First-principles data

[r2SCAN] CoAu2AlO4 in P2/m: computed band gap = 0.4 eV
[r2SCAN] orthorhombic AIS: electronic permittivity by r2SCAN = 6.30